r2SCAN+rVV10, harmonic, at constant volume gives Hf3ZrBe2Ge2Te2 (space group P-6m2) (element: Ge) a harmonic phonon specific heat Cph at 298 K using the r2SCAN functional of 219 J/(mol K). r2SCAN, harmonic, at constant volume predicts that orthorhombic Ca2Si (space group Pnma) has a harmonic phonon specific heat Cph at 298 K using the r2SCAN functional of 70.2 J/(mol K).